Within r2SCAN, Mn4FeCo10Ge5 (R-3m) is found to have a unit cell volume (hexagonal axes, Z = 3) of 690.0 Å³.
GaAlS2 (P-6m2) was studied in HSE06+D3, where its unit cell volume equals 176.2 Å³ and its number of formula units Z equals 2.
Within PBEsol, elpasolite cesium silver antimony chloride is found to have a unit cell volume (Z = 4) of 1180 Å³.
Ba6Sr2MgCa3 (Imm2) was studied in r2SCAN, where its unit cell volume equals 1256 Å³, its number of formula units Z equals 2 and its volume per atom equals 52.32 Å³.
SrBi2Te4 (R-3m) was studied in HSE06, where its unit cell volume (hexagonal axes) equals 767.5 Å³ and its number of formula units Z equals 3.
Fe2Al (I4/mmm) was studied in PBEsol (remark: doubtful: it relaxed to a cell whose proportions differ from the given one's by over 8%), where its unit cell volume equals 69.53 Å³, its number of atoms in the cell equals 6 and its volume per atom equals 11.59 Å³.
Within PBEsol, PrSCl (P4/nmm) is found to have a unit cell volume (Z = 2) of 129.5 Å³ and a volume per atom of 21.58 Å³.
Within r2SCAN+D3(BJ), ZrSeS (P-3m1) is found to have a unit cell volume (Z = 4) of 288.4 Å³ and a volume per atom of 24.03 Å³.
MoW8 (I4/mmm) was studied in PBEsol, where its unit cell volume equals 281.8 Å³ and its number of atoms in the cell equals 18.
Within PBEsol, NbCu2 (Immm) (remark: doubtful: it relaxed to a cell whose proportions differ from the given one's by over 8%) is found to have a unit cell volume of 81.15 Å³ and a number of atoms in the cell of 6.
BaSrHfTiO6 (Pmmm) was studied in SevenNet-0 (machine-learned potential), where its unit cell volume equals 136.0 Å³, its number of atoms in the cell equals 10 and its volume per atom equals 13.60 Å³.
CeHg2Co3F12 (C2/m) was studied in r2SCAN+U, where its unit cell volume equals 678.6 Å³ and its number of atoms in the cell equals 36.
Within PBEsol, Al4PAs3 (I-42m) is found to have a unit cell volume of 356.4 Å³ and a number of formula units Z of 2.
Within r2SCAN, CrPd6Cu5 (Cmmm) is found to have a unit cell volume of 322.6 Å³ and a number of formula units Z of 2.
La2RuPd (Amm2) was studied in r2SCAN+D3(BJ), where its unit cell volume equals 190.9 Å³ and its number of formula units Z equals 2.
Within SCAN, CsCl-type AlRh is found to have a unit cell volume of 25.99 Å³, a number of formula units Z of 1 and a volume per atom of 12.99 Å³.
Within MACE-MPA-0 (machine-learned potential), ZnNi3S4 (P-43m) is found to have a unit cell volume of 140.3 Å³, a number of atoms in the cell of 8 and a volume per atom of 17.54 Å³.
Within PET-OMat-S (machine-learned potential), indium monotelluride (Fm-3m) is found to have a unit cell volume of 249.2 Å³, a number of atoms in the cell of 8 and a volume per atom of 31.15 Å³.
Hg11Cd15Te20Se6 (R3m) was studied in r2SCAN+rVV10, where its unit cell volume (hexagonal axes) equals 5321 Å³ and its number of atoms in the cell equals 156.
3R-MoSSe (R3m) was studied in GFN1-xTB (tight binding) (remark: doubtful: it relaxed to a cell whose proportions differ from the given one's by over 8%), where its unit cell volume (hexagonal axes) equals 167.7 Å³ and its number of formula units Z equals 3.
CaLa8Y2 (C2/m) was studied in r2SCAN, where its unit cell volume equals 829.2 Å³ and its number of atoms in the cell equals 22.
Within PBEsol, ScNbC2 (R-3m) is found to have a unit cell volume (hexagonal axes, 12 atoms) of 137.6 Å³.
Sr2SnO4 (Pbam) was studied in rigid-ion Morse (force field), where its unit cell volume (14 atoms) equals 211.0 Å³.
Within optPBE-vdW, In4PAsBi2 (Amm2) is found to have a unit cell volume of 546.2 Å³ and a number of formula units Z of 2.